When orthorhombic Mo2Fe6P3 (space group #59) is calculated with DFT-r2SCAN, the enthalpy of formation is -0.29 eV per atom.

We ran r²SCAN+SOC on holes in Cd2ZnTe3 (space group Cc) and found that its Seebeck coefficient (1e+18 cm⁻³ doping, 300 K) is 465 μV K⁻¹, its Seebeck coefficient (1e+19 cm⁻³ doping, 300 K) is 271 μV K⁻¹, its Seebeck coefficient (1e+20 cm⁻³ doping, 300 K) is 106 μV K⁻¹ and its Seebeck coefficient (1e+21 cm⁻³ doping, 300 K) is 32 μV K⁻¹.

We ran r²SCAN with HSE06 band edges on an oxygen vacancy (V(O)) in triclinic AgBi3O2(PO4)2 (space group #1) (at (0.82, 0.35, 0.01), Wyckoff 1a) (remark: further charges may be stable) and found that its trap level Et − Ev (2+/0) is 1.87 eV and its trap depth Ec − Et (2+/0) is 1.85 eV.

When trigonal Ca3Y2Mg4 (space group #164) is calculated with DFT-r2SCAN, the Vzz at the Y nucleus is -0.45 ×10²¹ V/m² and the asymmetry parameter of the electric field gradient at Y is 0.00.

We ran r²SCAN+rVV10 on monoclinic Y4CI5 (space group #12) and found that its second-order elastic constant C11 is 51.1 GPa, its second-order elastic constant C12 is 6.9 GPa, its second-order elastic constant C13 is 13.8 GPa, its second-order elastic constant C22 is 91.2 GPa, its second-order elastic constant C23 is 22.9 GPa and its second-order elastic constant C33 is 69.2 GPa.

We ran r²SCAN with HSE06 band edges on Li on Cd's site in CdBe2Se3 (space group Fdd2) (in the growth that favours it most) (remark: further charges may be stable) and found that its energy of formation for net charge 0 with the electron chemical potential at the VBM is 0.80 eV and its energy of formation for net charge -1 with the electron chemical potential at the VBM is 1.12 eV.

We ran DFT-r2SCAN on orthorhombic BaGe3S4 (space group #65) and found that its transverse sound velocity vt of the polycrystalline aggregate is 2.737 km/s and its Debye temperature (elastic) is 318.2 K.

When orthorhombic AgBiSnSe4 (space group #74) is calculated with r²SCAN+rVV10, the Ag 4d projected DOS at the Fermi level (states/eV per Ag atom) is 0.016, the Bi 6s projected DOS at the Fermi level (states/eV per Bi atom) is 0.033, the Bi 6p projected DOS at the Fermi level (states/eV per Bi atom) is 0.001, the Sn 5s projected DOS at the Fermi level (states/eV per Sn atom) is 0.003, the Sn 5p projected DOS at the Fermi level (states/eV per Sn atom) is 0.001 and the Se 4p projected DOS at the Fermi level (states/eV per Se atom) is 0.057.

When tetragonal ordered Hf0.5Zr0.5CuSi2 (space group #99) is calculated with DFT-r2SCAN, the interband part of Im ε(ω) at a photon energy of 3 eV is 15 and the interband part of Im ε(ω) at a photon energy of 5 eV is 13.

We ran DFT-r2SCAN on monoclinic Mg2TiTa2N6 (space group #12) and found that its dE_g/dP is -8.5 meV/GPa, its calculated hydrostatic deformation potential of the gap (dE_g/dlnV) is 1.51 eV, its calculated volume deformation potential of the minimum direct band gap is 0.74 eV and its bulk modulus is 178 GPa.

When tetragonal MgAl2Se4 (space group #111) is calculated with r²SCAN+rVV10 shifted to the HSE06 gap, the index of refraction at 589 nm for light polarized perpendicular to the c-axis is 2.38 and the RI at 589 nm (along c) is 2.36.

When Al on Ti's site in Ga4TiO8 (space group C2/m) is calculated with r²SCAN with HSE06 band edges (remark: further charges may be stable), the number of singly occupied orbitals in the 0 charge state is 1 and the number of singly occupied orbitals in the -1 charge state is 0.00.

We ran r²SCAN+SOC on conduction-band electrons in orthorhombic TlBr2 (space group #52) and found that its Seebeck coefficient (1e+18 cm⁻³ doping, 900 K) is -631 μV K⁻¹, its Seebeck coefficient (1e+19 cm⁻³ doping, 900 K) is -434 μV K⁻¹, its Seebeck coefficient (1e+20 cm⁻³ doping, 900 K) is -248 μV K⁻¹ and its Seebeck coefficient (1e+21 cm⁻³ doping, 900 K) is -93 μV K⁻¹.

When orthorhombic Ba2SiS4 (space group #62) is calculated with r²SCAN+rVV10, the linear strain along a (%) per 1% increase in volume is 0.17, the relative change in lattice constant b (%) for a volume expansion of 1% is 0.29 and the axial strain εc (%) at a volume strain of 1% is 0.54.

We ran r²SCAN with HSE06 band edges on a cadmium vacancy (V(Cd)) in orthorhombic CdBeSe2 (space group #33) and found that its trap level Et − Ev (-/2-) is 1.14 eV and its trap depth Ec − Et (-/2-) is 1.68 eV.

We ran r²SCAN+rVV10 on monoclinic Rb2Ac2NpS6 (space group #12) and found that its E above hull is 70 meV atom⁻¹, its energy of cohesion is 5.03 eV per atom, its theoretical density is 4.75 g/cc and its formation energy per atom including spin-orbit coupling is -2.054 eV per atom.

We ran r²SCAN+U on FeNbO4 (space group Pna21) and found that its average QTAIM charge of Fe is 1.97 e, its average QTAIM charge of Nb is 2.88 e and its average QTAIM charge of O is -1.21 e.

We ran r²SCAN+rVV10 on monoclinic C4H16Cl2N2O10 (space group #14) and found that its per-atom electron population of the occupied C(2p) states is 2.9, its barycentre of the filled part of the C 2p band referenced to the valence band edge Ev is -4.25 eV, its per-atom electron population of the occupied H(1s) states is 0.5, its barycentre of the filled part of the H 1s band referenced to the valence band edge Ev is -5.19 eV, its per-atom electron population of the occupied O(2p) states is 4.8 and its barycentre of the filled part of the O 2p band referenced to the valence band edge Ev is -2.64 eV.

When monoclinic Ca2(O2)Cl2 (space group #12) is calculated with r²SCAN+rVV10 shifted to the HSE06 gap, the refractive index at 589 nm at 31° to the c axis is 1.65, the refractive index n at 35° from [100] (λ = 589 nm) is 1.69 and the nb(589 nm) is 1.77.

When orthorhombic IrGeP (space group #31) is calculated with DFT-r2SCAN, the rms displacement of Ir along the a axis at 298 K is 0.049 Å, the rms displacement of Ir along the b axis at 298 K is 0.051 Å, the rms vibrational amplitude of iridium in the c direction at 298 K is 0.050 Å, the rms displacement of Ge along the a axis at 298 K is 0.069 Å, the rms displacement of Ge along the b axis at 298 K is 0.057 Å and the rms vibrational amplitude of germanium in the c direction at 298 K is 0.059 Å.

When LaCo4Ge6 (space group I-42m) is calculated with DFT-r2SCAN, the second-order elastic constant C11 is 256 GPa, the second-order elastic constant C12 is 61.7 GPa, the second-order elastic constant C13 is 77.9 GPa, the second-order elastic constant C33 is 286 GPa, the second-order elastic constant C44 is 78.8 GPa and the second-order elastic constant C66 is 23.4 GPa.

When olivine-type CaCoGeO4 is calculated with r²SCAN+U, the E above hull is 0.0 meV atom⁻¹ and the theoretical density is 4.33 g/cc.

When Ni(111)/Ga2O3(0001) (corundum structure) is calculated with r²SCAN+rVV10 (remark: this method failed a lab check: a work of adhesion's change between two substrates), the work of separation (WoS) is 1.45 J/m2, the work of adhesion Wad (at most 2γ_metal) is 1.45 J/m2 and the Young contact angle θY is 114 degrees.

When NiPt5 (space group C2/m) is calculated with DFT-r2SCAN, the Ni 3d projected DOS at the Fermi level (states/eV per Ni atom) is 0.84 and the Pt 5d projected DOS at the Fermi level (states/eV per Pt atom) is 1.03.